Computed values

| Crystal | Symmetry | Method | ΔE_mix vs. R3m In3Al2P3Sb2 and R3m Ga3Al2P3Sb2 [meV per atom] |
|---|---|---|---|
| ordered In0.5Ga0.1Al0.4P0.6Sb0.4 | No. 8 | DFT-PBEsol | 10.77 |